Compound, Space group, System, Theory, γ_surf [J/m^2]
Ba2TmInSe5(100), Cmc2_1, a half-occupied layer of Ba2TmInSe5 termination above Ba2TmInSe5, r2SCAN+rVV10, 0.83
pentaniobium trisilicide (Nb5Si3), I4/mcm, (100) surface plane, r²SCAN, 2.66